Computed values

Ca₄MnF₁₀(01-15) surface (R-3m), outermost layer 5 F, subsurface Ca₄Mn, from the bulk band edges; HSE06; E_vac − E_CBM 0.85 eV
NaMgCuF₆(11-20) surface (P312), 10.3 Å thick; r²SCAN+rVV10 (remark: doubtful: the run may have ended in a false, metastable or unconverged electronic or spin state); E_vac − E_CBM 7.57 eV